First-principles data

r2SCAN run on copper iron selenide (CuFeSe₂) [P4̄2m, No. 111] finished: magnetization M = 0.00 Bohr magnetons per atom
MS-B86bl run on CsLuSeTe [R3m, No. 160] finished: direction-averaged hole mass m_h (harmonic mean) = 0.381 m₀
SCAN run on CaCdOS [P6₃mc, No. 186], +1.5% uniaxial deformation along [0001] finished: direction-averaged hole mass m_h (harmonic mean) = 0.557 m₀
r2SCAN with spin–orbit coupling run on titanium aluminum carbide 312 MAX phase (remark: The undoped crystal's own electrons and holes change the coefficient by 10 μV/K or more up to 10²¹ per cm³ at 300 K, up to 10²¹ at 600 K and up to 10²¹ at 900 K, and the second set's often at heavier doping and lower temperature too. Those values hang on the overlap, and on giving electrons and holes the same relaxation time. r2SCAN can close a real gap. HSE06 gives these bands no gap) finished: Seebeck tensor component S_aa at 300 K without doping = 14 uV/K, Seebeck tensor component S_aa at 600 K without doping = 21 uV/K, Seebeck tensor component S_aa at 900 K without doping = 26 uV/K
r2SCAN+rVV10 run on CdSb₂F₁₂ [P1̄, No. 2] finished: hole DOS mass m_dh = 26 m₀, valence band effective density of states N_v at 300 K = 3.2e+21 per cm³, splitting of the top two valence bands = 0.00 eV
r2SCAN+U run on LaNiB₃O₇ [Cmme, No. 67], 300 K finished: single-grain lattice thermal conductivity κ_l (a axis, 100 nm grain) = 7.8 W m-1 K-1, phonon thermal conductivity in the b direction inside one 100 nm grain = 7.3 W m-1 K-1, c-axis lattice thermal conductivity of a single 100 nm grain = 6.0 W m-1 K-1
r2SCAN+rVV10 with HSE06 band edges run on alpha-V2O5 [Pmmn], interstitial O, in the growth that favours it most (remark: further charges may be stable) finished: defect formation energy E^f for a mid-gap Fermi level = 1.85 eV
r2SCAN run on gallium phosphate (GaPO₄) [Cc, No. 9] finished: distance to the convex hull = 18 meV per atom, cohesive energy = 5.23 eV/atom, density = 3.41 g/cc; vs experimental value: GaPO4 (trigonal (quartz form), P3121): density = 3.54 g/cm³ (X-ray density)
r2SCAN with spin–orbit coupling run on LaCo₂Si [Cmcm, No. 63] finished: m_orb(La) for M ∥ a = -0.002 μB
r2SCAN run on Ag₂SiP₂ [I4̄2d, No. 122], (110) surface plane finished: VBM depth below vacuum = 5.32 eV
r2SCAN run on Y3Pd7Si4 [C2/m] finished: G-modulus = 59.3 GPa, Young's modulus E = 155 GPa, lateral contraction ratio ν = 0.31, density = 7.84 g/cc, bulk modulus of elasticity = 137 GPa, universal elastic anisotropy index = 0.22
r2SCAN run on SrSn₂ [Fd3̄m, No. 227] finished: unscreened free-electron (Drude) plasma energy = 4.90 eV, first (lowest) plasmon energy = 12.08 eV, −ε_1/ε_2 at 633 nm = 1.9, solar-weighted absorptance of an optically thick sample = 21 %, visible light transmittance of a 10 nm film = 44 %, avg. Im ε_inter for λ from 800 to 2500 nm = 30
r2SCAN run on MgAgAu [Imm2] finished: Ag 4d contribution to N(E_F) in states per eV per Ag atom = 0.032, Au 5d contribution to N(E_F) in states per eV per Au atom = 0.049
r2SCAN+rVV10 with HSE06 band edges run on 1L phosphorene/Mo(110) interface (remark: the sheet didn't stay whole; this method failed a lab check: a barrier's change between two contacts, against spectra) finished: electron barrier height = 0.628 eV, hole barrier height = 0.889 eV
r2SCAN run on ZrNiZn₄ [Pmma, No. 51] finished: elastic stiffness C44 = 49.6 GPa, elastic stiffness C55 = 64.0 GPa, elastic stiffness C66 = 101 GPa
B3LYP run on CsBaBr₃ [R3̄c, No. 167] finished: maximum phonon frequency at Γ (simulation cell) = 133.8 1/cm
r2SCAN run on La₂AgSi [P2₁/m, No. 11] finished: per-atom electron population of the occupied Si(3p) states = 3.1, mean energy of the filled silicon 3p states measured from the Fermi level = -1.78 eV
r2SCAN run on Ti2Fe2RhPtAl2 [P-4m2] finished: incompressibility = 176 GPa
PBEsol with spin–orbit coupling run on zirconium silicon telluride (ZrSiTe) [P4/nmm, No. 129] finished: plasma energy ħω_p = 1.8 eV, rms electron speed at E_F = 0.52 ×10⁶ m/s, electron–phonon coupling-weighted log-average phonon energy ħω_log = 19 meV, ħω̄_2 = 26 meV, EPC constant λ × second moment of the phonon energy ⟨ω²⟩ = 64 meV², phonon energy ħω where cumulative λ(ω) reaches λ/2 = 26 meV
r2SCAN run on K₂ZnGe₂O₆ [C222₁, No. 20] finished: elastic stiffness C44 = 18.3 GPa, elastic stiffness C55 = 33.9 GPa, elastic stiffness C66 = 17.4 GPa
r2SCAN run on ordered ScPt₂Sn₀.₅Si₀.₅ [Amm2, No. 38] finished: ε″ (interband, 0.5 eV) = 12, ε″ (interband, 0.75 eV) = 23, ε″ (interband, 1 eV) = 22, ε″ (interband, 1.25 eV) = 18, ε″ (interband, 1.5 eV) = 19, ε″ (interband, 2 eV) = 19
r2SCAN run on Sr2Pt3Sn4Ge [P-4m2] finished: mean atoms-in-molecules (AIM) basin volume for Sr = 19.6 Å3, mean atoms-in-molecules (AIM) basin volume for Pt = 28.4 Å3, mean atoms-in-molecules (AIM) basin volume for Sn = 22.4 Å3, mean atoms-in-molecules (AIM) basin volume for Ge = 23.1 Å3
HSE06 run on non-crystalline O-Si (33.3 at.% Si, balance O), titanium at an interstitial site (Tiᵢ), arithmetic mean over sites (remark: this method missed its lab check; a learned potential made the glass; HSE06 spreads holes too much in silica) finished: E_vert(+2→+1) referenced to the valence band maximum = 5.38 eV, vertical charge transition level below the CBM, charge +2 to +1 = 2.11 eV, E_vert(+1→+2) referenced to the valence band maximum = 2.90 eV, vertical charge transition level below the CBM, charge +1 to +2 = 4.59 eV, E_vert(0→+1) referenced to the valence band maximum = 3.30 eV, vertical charge transition level below the CBM, charge 0 to +1 = 4.19 eV
r2SCAN run on BaAu₃In₄ [P4/mmm, No. 123] (remark: metallic, and in good metals electrons carry most of the heat) finished: bulk-to-shear modulus ratio = 2.79, compressional wave velocity = 3.15 km s⁻¹, shear sound velocity = 1.55 km s⁻¹, Debye-averaged speed of sound = 1.74 km s⁻¹, characteristic Debye temperature Θ = 177 K, κ_L,min = 0.40 W m-1 K-1
r2SCAN run on Ti₂RuGe₂ [P4/mbm, No. 127] finished: electronic density of states at the Fermi level N(E_F) = 0.45 per eV per atom
r2SCAN+rVV10 shifted to the HSE06 gap run on CsBeScSe₃ [Cmcm, No. 63] finished: long-wavelength limit of the optical refractive index n_∞ = 2.34, high-frequency dielectric constant = 5.49, refractive index at a wavelength of 589 nm = 2.52, Δn(λ → ∞) = 0.156, double refraction for 589 nm light = 0.272, optical absorption edge at 1 μm⁻¹ (direct transitions only) = 2.59 eV
r2SCAN run on Fe₂Sb₃Se [Pm, No. 6] finished: incompressibility = 63 GPa
r2SCAN run on AgAlSi₂As₄ [I4̄, No. 82], temperature: 300, grain: 50 finished: lattice contribution to the c-axis thermal conductivity at 300 K from Boltzmann transport theory at the r2SCAN level = 9.65 W m-1 K-1, ratio of polycrystalline to single-crystal lattice thermal conductivity for 50 nm grains at 300 K in r2SCAN = 33 %
PBEsol run on CuZr [Cmcm] finished: atomic volume = 16.9 A^3/atom
r2SCAN+rVV10 run on MoO₂(010) (P2₁/c) on LaRh(010) (Cmcm) finished: work of separation per unit area = 1.84 J m⁻², shortest film–substrate distance = 2.13 Å, junction contact potential = 1.99 eV
optB88-vdW run on gamma′-trinickel aluminide finished: cell length a = 3.560 Å; vs experimental value: a = 3.572 Å (AuCu3 I type (L1_2))
r2SCAN+rVV10 with HSE06 band edges run on calcium selenogallate (CaGa₂Se₄) [I422, No. 97], interstitial gallium (Gaᵢ), growth conditions most conducive to defect formation finished: ΔE_f(q = +3) with the Fermi energy at the VBM = -0.64 eV, ΔE_f(q = +2) with the Fermi energy at the VBM = -0.54 eV, ΔE_f(q = +1) with the Fermi energy at the VBM = -0.37 eV, ΔE_f(q = 0) with the Fermi energy at the VBM = 2.23 eV